Computed values

Substitutional aluminum on the silicon site paired with fluorine in an interstitial position in 4H-silicon carbide was studied in r²SCAN, where its metastable acceptor ionization energy (-/0) equals 1.60 eV and its metastable trap level E<sub>t</sub> − E<sub>v</sub> (2-/-) equals 0.77 eV.
Within HSE06, Nb on Zr's site next to interstitial O in monoclinic ZrO2 (space group P21/c) is found to have a metastable acceptor ionization energy (-/0) of 1.79 eV and a metastable trap depth E<sub>c</sub> − E<sub>t</sub> (-/0) of 3.42 eV.
Within PBE0, substitutional germanium on the indium site paired with substitutional nitrogen on the oxygen site in c-indium oxide is found to have a metastable trap level E<sub>t</sub> − E<sub>v</sub> (2+/3+) of 1.96 eV, a metastable trap level E<sub>t</sub> − E<sub>v</sub> (+/2+) of 1.98 eV and a metastable trap level E<sub>t</sub> − E<sub>v</sub> (0/+) of 1.95 eV.
Within r²SCAN, Y on Hf's site next to Y on Hf's site in HfO2 (space group Pca21) is found to have a metastable acceptor ionization energy (-/0) of 0.04 eV and a metastable trap level E<sub>t</sub> − E<sub>v</sub> (2-/-) of 0.14 eV.
Substitutional germanium on the lanthanum site paired with substitutional silicon on the lanthanum site in hexagonal lanthanum oxide (space group P-3m1) was studied in HSE06, where its metastable trap level E<sub>t</sub> − E<sub>v</sub> (+/2+) equals 3.64 eV, its metastable trap depth E<sub>c</sub> − E<sub>t</sub> (+/2+) equals 1.67 eV, its metastable trap level E<sub>t</sub> − E<sub>v</sub> (0/+) equals 2.38 eV, its metastable donor ionization energy (0/+) equals 2.93 eV, its metastable acceptor ionization energy (-/0) equals 4.83 eV and its metastable trap depth E<sub>c</sub> − E<sub>t</sub> (-/0) equals 0.48 eV.
Substitutional arsenic on the tellurium site paired with substitutional phosphorus on the tellurium site in cadmium telluride was studied in HSE06, where its metastable acceptor ionization energy (-/0) equals 0.50 eV, its metastable trap depth E<sub>c</sub> − E<sub>t</sub> (-/0) equals 1.01 eV, its metastable trap level E<sub>t</sub> − E<sub>v</sub> (2-/-) equals 0.53 eV and its metastable trap depth E<sub>c</sub> − E<sub>t</sub> (2-/-) equals 0.98 eV.
Within r²SCAN, Al on Zn's site next to interstitial H in ZnTe (space group F-43m) is found to have a metastable trap level E<sub>t</sub> − E<sub>v</sub> (+/2+) of 0.57 eV.
An oxygen vacancy paired with hydrogen in an interstitial position in rutile tin dioxide was studied in r²SCAN (remark: the atom fills the vacancy), where its metastable trap level E<sub>t</sub> − E<sub>v</sub> (+/2+) equals 0.59 eV.
Within r²SCAN, substitutional nitrogen on the oxygen site paired with a zinc vacancy in zinc oxide (remark: N_O–v_Zn can rearrange into a lower defect) is found to have a metastable trap level E<sub>t</sub> − E<sub>v</sub> (+/2+) of -0.03 eV, a metastable trap level E<sub>t</sub> − E<sub>v</sub> (0/+) of 0.99 eV, a metastable acceptor ionization energy (-/0) of 0.66 eV and a metastable trap level E<sub>t</sub> − E<sub>v</sub> (2-/-) of 0.75 eV.
A selenium vacancy paired with a selenium vacancy in zinc selenide was studied in HSE06, where its metastable trap level E<sub>t</sub> − E<sub>v</sub> (0/+) equals 1.04 eV and its metastable donor ionization energy (0/+) equals 1.37 eV.
Within HSE06, substitutional selenium on the arsenic site paired with an arsenic vacancy in gallium arsenide (remark: the host may rearrange around Se_As–v_As(0); Se_As–v_As can rearrange into a lower defect) is found to have a metastable trap level E<sub>t</sub> − E<sub>v</sub> (0/+) of 0.36 eV, a metastable donor ionization energy (0/+) of 0.99 eV, a metastable acceptor ionization energy (-/0) of 1.31 eV and a metastable trap depth E<sub>c</sub> − E<sub>t</sub> (-/0) of 0.04 eV.
Substitutional magnesium on the hafnium site paired with substitutional magnesium on the hafnium site in ordered Hf<sub>0.5</sub>Zr<sub>0.5</sub>O<sub>2</sub> (space group Pc) (alloy with ordered site occupancy) was studied in r²SCAN (remark: the host may rearrange around Mg_Hf–Mg_Hf(0)), where its metastable acceptor ionization energy (-/0) equals 0.63 eV.
Within r²SCAN, substitutional nitrogen on the oxygen site paired with an oxygen vacancy in rutile germanium dioxide (space group P4<sub>2</sub>/mnm) (remark: N_O–v_O(+4) may not be converged) is found to have a metastable trap level E<sub>t</sub> − E<sub>v</sub> (3+/4+) of -0.63 eV.
Substitutional oxygen on the nitrogen site paired with substitutional yttrium on the aluminum site in aluminum nitride was studied in r²SCAN, where its metastable trap level E<sub>t</sub> − E<sub>v</sub> (0/+) equals 4.40 eV and its metastable acceptor ionization energy (-/0) equals 4.57 eV.
Substitutional aluminum on the titanium site paired with substitutional nitrogen on the oxygen site in anatase (titanium dioxide) was studied in HSE06 (remark: Al_Ti–N_O(+6) may not be converged), where its metastable trap level E<sub>t</sub> − E<sub>v</sub> (5+/6+) equals 2.63 eV and its metastable trap depth E<sub>c</sub> − E<sub>t</sub> (5+/6+) equals 1.02 eV.
Substitutional hafnium on the indium site paired with a zinc vacancy in IGZO (space group P2/m) (alloy with ordered site occupancy) was studied in PBE0 (remark: the host may rearrange around Hf_In–v_Zn(+1)), where its metastable trap level E<sub>t</sub> − E<sub>v</sub> (0/+) equals 1.23 eV.